| crystal | symmetry | case | theory | remark | result | expt. |
|---|---|---|---|---|---|---|
| InZnV<sub>4</sub>C<sub>2</sub> | #187 | - | r2SCAN | - | reflectance (450 nm) 51 %; reflectance (550 nm) 52 %; reflectance (633 nm) 54 %; reflectance (650 nm) 52 % | - |
| Cd<sub>3</sub>LiRbO<sub>4</sub> | #8 | - | r2SCAN | - | hole mass (harmonic mean over directions) 0.940 m_e | - |
| CoMgScY | #99 | - | r2SCAN + spin-orbit coupling | - | spin magnetisation 0.14 T | - |
| CdSeTe (75% Te)/CdMgTe (6.25% Cd) on CdS<sub>0.25</sub>Te<sub>0.75</sub>(001) | - | - | HSE06 + spin-orbit coupling | - | electron barrier from the first layer into the second 1.186 eV; hole barrier from the first layer into the second 0.526 eV; computed first layer's gap 1.132 eV; computed second layer's gap 2.844 eV | - |
| CuTmB<sub>5</sub>O<sub>10</sub> | #72 | - | r2SCAN | - | energy of formation -2.61 eV per atom | - |
| BiFeO3 | Pm | - | PBEsol+DMFT | not the ground state | computed band gap 2.35 eV | - |
| ZrSi<sub>2</sub>C<sub>3</sub> | #44 | - | HSE06 | without LO-TO splitting | top optical phonon 812 cm⁻¹ | - |
| IrCoCrMo | #47 | - | r2SCAN | - | states at the Fermi level per eV per atom of its element (Mo 4d) 0.61; states at the Fermi level per eV per atom of its element (Cr 3d) 0.85; states at the Fermi level per eV per atom of its element (Co 3d) 0.83; states at the Fermi level per eV per atom of its element (Ir 5d) 0.56 | - |
| TlMnCl<sub>3</sub> (thallium manganese chloride) | #62 | - | r2SCAN+U+rVV10 | - | net moment 0.00 μB per atom | - |
| CuZrMg<sub>2</sub> | #123 | - | HSE06 | - | computed band gap 0.00 eV | - |
| LaSrPSe | #160 | - | r2SCAN | - | refractive indices for light polarised (across c) 2.769; refractive indices for light polarised (along c) 2.596 | - |
| Hf4NbWSe6Te6 | P1 | - | r2SCAN+rVV10 | - | density of states within about 0.4 eV of the Fermi level 0.330 states/eV per atom | - |
| AuPtDy | #62 | (210)-oriented surface | r2SCAN | - | surface energy 1.06 J/m² | - |
| MoSr<sub>3</sub>LiO<sub>6</sub> | #15 | - | r2SCAN+U | - | bulk over shear modulus 2.04; longitudinal sound speed 5.81 km/s; transverse sound speed 3.16 km/s; mean sound speed 3.53 km/s; Debye temperature 437 K; minimum lattice thermal conductivity 1.2 W/(m K) | - |
| VPt<sub>2</sub>S<sub>6</sub> | #2 | - | r2SCAN+rVV10 | - | cohesive energy with spin-orbit coupling 4.41 eV/atom | - |
| Ru<sub>3</sub>Ti<sub>2</sub>Zr | #123 | - | PBEsol | - | elastic constant C33 393.9 GPa; elastic constant C44 79.08 GPa; Drude plasma energy (mean over directions) 4.651 eV; Drude plasma energy (in the basal plane) 4.775 eV; Drude plasma energy (along c) 4.391 eV; resistivity times mean free path, ρλ (mean over directions) 15.73 10⁻¹⁶ Ω m² | - |
| MoTi<sub>3</sub>Si<sub>2</sub> | #42 | +1% uniaxial strain parallel to [010] | HSE06 | - | lowest optical phonon at the zone centre (negative if imaginary) 169.4 cm⁻¹ | - |
| Al<sub>2</sub>HgCsCl<sub>8</sub> | #148 | - | r2SCAN+rVV10 shifted to the HSE06 gap | - | refractive index at 589 nm (across c) 1.78; refractive index at 589 nm (along c) 1.77 | - |
| Si2N2O | Cmc21 | C on N's site next to a vacancy of N | HSE06 | C_N–v_N can rearrange into a lower defect; at or just beyond a band edge in HSE06 | transition level above valence band (-2/-3) 6.85 eV; transition level below conduction band (-2/-3) -0.24 eV | - |
| MgGeN<sub>2</sub> (magnesium germanium nitride) | #122 | conduction-band electrons | HSE06 + spin-orbit coupling | - | Seebeck coefficient at 900 K (doping 1e+18 per cm³) -463 μV/K; Seebeck coefficient at 900 K (doping 1e+19 per cm³) -269 μV/K; Seebeck coefficient at 900 K (doping 1e+20 per cm³) -106 μV/K | - |
| ordered ZnSn<sub>0.5</sub>Si<sub>0.5</sub>P<sub>2</sub> | #82 | conduction-band electrons | r2SCAN + spin-orbit coupling | - | Seebeck coefficient at 900 K (doping 1e+18 per cm³) -632 μV/K; Seebeck coefficient at 900 K (doping 1e+19 per cm³) -437 μV/K; Seebeck coefficient at 900 K (doping 1e+20 per cm³) -264 μV/K; Seebeck coefficient at 900 K (doping 1e+21 per cm³) -137 μV/K | - |
| CuCoRu<sub>6</sub> | #200 | - | PBEsol | - | density of states within about 0.2 eV of the Fermi level 1.282 states/eV per atom; spin polarisation near the Fermi level 6.73 %; largest spin moment on one atom 1.178 μB | - |
| PtNa<sub>2</sub>C<sub>2</sub> | #164 | holes | HSE06 + spin-orbit coupling | - | highest power factor over relaxation time (300 K) 46 ×10¹⁰ W/(m K² s); highest power factor over relaxation time (600 K) 98 ×10¹⁰ W/(m K² s); highest power factor over relaxation time (900 K) 130 ×10¹⁰ W/(m K² s) | - |
| Au<sub>4</sub>AgCu | #12 | - | r2SCAN | - | computed band gap with spin-orbit coupling 0.00 eV | - |
| marcasite-type ruthenium diantimonide | - | - | r2SCAN | - | mean linear thermal expansion at 300 K 7.2 ppm/K; mean linear thermal expansion from 300 to 1000 K 7.6 ppm/K; fully quasi harmonic thermal expansion at 300 K 7.5 ppm/K; mean Gruneisen parameter at 300 K 1.45; thermal pressure at 300 K 2.6 MPa/K; zero point swelling 0.29 % of volume | - |
| Nb<sub>2</sub>La<sub>2</sub>N<sub>5</sub> | #12 | - | r2SCAN | - | energy of formation -1.44 eV per atom | - |
| BiRbO<sub>3</sub> | #148 | - | r2SCAN | - | nearest neighbours (Bi–O) 2.12 Å; nearest neighbours (Rb–O) 2.75 Å | - |
| B2 rhodium aluminide | #221 | conduction-band electrons | HSE06 + spin-orbit coupling | - | highest power factor over relaxation time (300 K) 0.60 ×10¹⁰ W/(m K² s); highest power factor over relaxation time (600 K) 2.4 ×10¹⁰ W/(m K² s); highest power factor over relaxation time (900 K) 6.4 ×10¹⁰ W/(m K² s) | - |
| chalcopyrite copper aluminum ditelluride | - | - | DD-r2SCANH with spin-orbit coupling | - | computed band gap 2.17 eV | band gap = 2.06 eV |
| AgInSe<sub>2</sub> (silver indium selenide) | #160 | - | r2SCAN + spin-orbit coupling | The undoped crystal's own electrons and holes change the coefficient by 10 μV/K or more up to 10²⁰ per cm³ at 300 K, up to 10²¹ at 600 K and up to 10²¹ at 900 K, and the second set's often at heavier doping and lower temperature too. Those values, of which some even have their sign reversed, hang on the overlap, and on giving electrons and holes the same relaxation time. r2SCAN can close a real gap. HSE06 gives these bands no gap | undoped Seebeck coefficient (a, 300 K) -27 μV/K; undoped Seebeck coefficient (a, 600 K) -18 μV/K; undoped Seebeck coefficient (a, 900 K) -10 μV/K; undoped Seebeck coefficient (c, 300 K) -72 μV/K; undoped Seebeck coefficient (c, 600 K) -77 μV/K; undoped Seebeck coefficient (c, 900 K) -74 μV/K | - |
| ordered Ti<sub>2</sub>Mn<sub>3</sub>Ge<sub>0.5</sub>Si<sub>0.5</sub> | #164 | - | r2SCAN | - | energy of formation -0.34 eV per atom | - |
| In<sub>3</sub>Pt<sub>12</sub>Mg | #123 | - | r2SCAN | - | shear modulus 72.0 GPa; Young's modulus 194 GPa; Poisson ratio 0.35; density 17.7 g/cm³; hydrostatic bulk modulus 216 GPa; universal anisotropy index 0.41 | - |